formula, symmetry, theory, SOC-corrected cohesive energy [eV atom⁻¹]
Ta2NbO6, P4_2/mnm, DFT (r2SCAN), 7.10
HfP2S6, Fdd2, r2SCAN+rVV10, 4.31
MgTa2O6, P321, DFT (r2SCAN), 6.87
Hf2ON2, C2/m, DFT (r2SCAN), 7.28
TiNi2Pt9, P4/mmm, DFT (r2SCAN), 5.37
Al2WO6, P4_2/mnm, DFT (r2SCAN), 6.38
Na3OsCl8, C222, r2SCAN+rVV10, 3.15
Li4RhHfO6, C2, DFT (r2SCAN), 5.15
tungsten(VI) oxytetrafluoride, I4, r2SCAN+rVV10, 5.21
Os2O5, C2/c, DFT (r2SCAN), 5.35
NaCoHfS3, P21/m, DFT (r2SCAN), 4.78